Simulation summary

| Crystal | Symmetry | Case | Theory | Result |
|---|---|---|---|---|
| ZrNiCuZn | F-43m | on the lattice of TiNiCuZn | r2SCAN+rVV10 | density of states within about 0.2 eV of the Fermi level 0.699 states/eV per atom; mean Fermi velocity 3.569 10⁵ m/s; largest spin moment on one atom 0.000 μB |
| LaGaO3 | I4/mcm | holes | r2SCAN+SOC | Seebeck coefficient at 300 K (doping 1e+18 per cm³) 561 μV/K; Seebeck coefficient at 300 K (doping 1e+19 per cm³) 367 μV/K; Seebeck coefficient at 300 K (doping 1e+20 per cm³) 206 μV/K; Seebeck coefficient at 300 K (doping 1e+21 per cm³) 161 μV/K |
| Ga4AsP3 | P-43m | C on P's site | r2SCAN with HSE06 band edges | transition level above valence band (0/-1) 0.05 eV; transition level below conduction band (0/-1) 1.89 eV |
| BaYSi4 | Pbam | - | r2SCAN | mean Bader charge (Ba) 1.22 e; mean Bader charge (Y) 1.52 e; mean Bader charge (Si) -0.68 e |
| BaIn2P2 | P2/m | - | HSE06 | calculated band gap 1.19 eV |
| MnGaTeO6 | C2/c | - | r2SCAN+U | electron mass (at 18° from [101]) 0.56 m_e; electron mass (at 14° from [10−1]) 2.6 m_e; electron mass (along b) 3.2 m_e |
| SrCaFe(PO4)2 | P-1 | - | r2SCAN+U | bulk modulus 83 GPa |
| ordered In0.8Ga0.2As0.4Sb0.6 | Imm2 | (100) slab, 4.4 Å film | mTASK | surface electron affinity 3.33 eV |
| ZrTi2S | Cmcm | (011) slab | r2SCAN | work function 4.06 eV |
| ScAg2Ga | P6_3/mmc | - | r2SCAN | shear modulus 38.5 GPa; Young's modulus 102 GPa; Poisson ratio 0.33; density 7.40 g/cm³; hydrostatic bulk modulus 97.8 GPa; universal anisotropy index 0.28 |
| TiTeSe | P2/m | - | r2SCAN+rVV10 | states at the Fermi level 0.30 per eV per atom |
| Cd3BeSe4 | P-43m | Cd on Se's site, in the growth that favours it most | r2SCAN+rVV10 with HSE06 band edges | formation energy with Fermi level in mid gap 1.55 eV |
| Y3Pt4Ga2 | C2/m | - | r2SCAN | bulk modulus 120 GPa |
| CoFCl | P2_1/m | spins 90° spiral | LDA | largest spin moment on one atom 2.300 μB; energy relative to the parallel start 74.38 meV per Co atom |
| CaBi6O4(PO4)4 | P-1 | - | HSE06 | calculated least direct gap 4.98 eV; calculated band gap with spin-orbit coupling 4.40 eV; calculated least direct gap with spin-orbit coupling 4.46 eV |
| Sc3ZrCo4 | P4/mmm | - | r2SCAN | field gradient Vzz (Zr) 0.03 ×10²¹ V/m²; field gradient Vzz (Co) 0.39 ×10²¹ V/m²; field gradient's asymmetry (Co) 0.99; quadrupole coupling size (Co) 3.92 MHz; highest NQR line (Co) 0.751 MHz |